Cd2 O4 Rb3 (space group C2/m, monoclinic) by r2SCAN => shortest Cd–O bond length 2.11 angstrom, shortest Rb–O bond length 2.79 angstrom
Al1 Pd1 Y1 (space group Pnma, orthorhombic) by r2SCAN => shortest Pd–Al bond length 2.60 angstrom, shortest Y–Pd bond length 2.85 angstrom
Ba4 Ga1 O8 Sb1 (space group Cmmm, orthorhombic) by r2SCAN => shortest Ga–O bond length 1.93 angstrom, shortest Sb–O bond length 2.00 angstrom, shortest Ba–O bond length 2.67 angstrom
C18H18N8Pd (space group P-1) by r2SCAN+rVV10 => shortest C–H bond length 1.08 angstrom, shortest C–N bond length 1.34 angstrom, shortest N–N bond length 1.34 angstrom, shortest Pd–N bond length 1.99 angstrom